{"formula": "LaCrAs₂", "sg": "R3̄m, #166", "xc": "DFT (PBEsol)", "net spin moment [μB per atom]": 0.71}
{"formula": "La₃Ga₂Al₉", "sg": "Immm, #71", "xc": "r2SCAN meta-GGA", "net spin moment [μB per atom]": 0.00}
{"formula": "Y₂Co₅Ga₂", "sg": "R3̄m, #166", "xc": "r2SCAN meta-GGA", "net spin moment [μB per atom]": 0.29}
{"formula": "Mn6AlVO16", "sg": "Fmmm", "xc": "r2SCAN+U", "remark": "the magnetic order is undecided", "net spin moment [μB per atom]": 0.25}